{"compound": "VMoSi4", "space_group": "C2/m", "method": "DFT-r2SCAN", "energy above the ground-state hull [meV atom⁻¹]": 38, "cohesive energy Ec [eV per atom]": 5.26, "D(EF) [per eV per atom]": 0.34, "unenhanced Sommerfeld coefficient γ [mJ/(mol K²)]": 4.74, "density ρ [g/cm^3]": 5.53}